First-principles data

FeSbO4 (I41md)
functional: HSE
total magnetic moment: 0.00 μB per formula unit

BaCl2 (No. 225)
functional: r2SCAN+U
total magnetic moment: 0.00 μB per formula unit